{"formula": "Im-3m Ta(110) on P-3m1 HfS2(0001)", "xc": "r2SCAN+rVV10", "shortest distance across [Å]": 2.39, "interface dipole [eV]": -0.19}
{"formula": "YB6(110)/monoclinic Ga2O3(100) interface", "xc": "r2SCAN+rVV10", "shortest distance across [Å]": 1.54, "interface dipole [eV]": 1.90}
{"formula": "Pt(110)/Bi2S3(100) interface", "xc": "r2SCAN+rVV10", "shortest distance across [Å]": 2.24, "interface dipole [eV]": 0.993}
{"formula": "V8N(100)/GaSb(100) interface, fit 2", "xc": "r2SCAN+rVV10", "shortest distance across [Å]": 2.51}
{"formula": "MoSi2(001)/Zr3GeO8(001) interface", "xc": "r2SCAN+rVV10", "shortest distance across [Å]": 1.63, "interface dipole [eV]": 0.05}
{"formula": "Nb3Ge(110)/Na2S(110) interface, fit 2", "xc": "r2SCAN+rVV10", "shortest distance across [Å]": 2.50, "interface dipole [eV]": 1.57}
{"formula": "Fd-3m LaNi2(111) on Fd-3m Si(111)", "xc": "r2SCAN+rVV10", "shortest distance across [Å]": 2.24}
{"formula": "Ni2Si(001)/ferroelectric orthorhombic HfO2(110) interface", "xc": "r2SCAN+rVV10", "shortest distance across [Å]": 1.74, "interface dipole [eV]": 1.65}
{"formula": "P63/mmc Hf(10-11) on F-43m SiC(110)", "xc": "r2SCAN+rVV10", "shortest distance across [Å]": 2.16, "interface dipole [eV]": -1.27}
{"formula": "NbAs(001)/Rh(111) interface, fit 3", "xc": "r2SCAN+rVV10", "shortest distance across [Å]": 2.50, "contact potential [eV]": -0.913}
{"formula": "FePt(100)/rhombohedral LaAlO3(10-14) interface", "xc": "r2SCAN+rVV10", "shortest distance across [Å]": 2.01, "interface dipole [eV]": 0.16}
{"formula": "Pm-3n W(100) on Pmc21 AlGaN2(010) [wurtzite (10-10)]", "xc": "r2SCAN+rVV10", "shortest distance across [Å]": 2.05, "interface dipole [eV]": 0.782}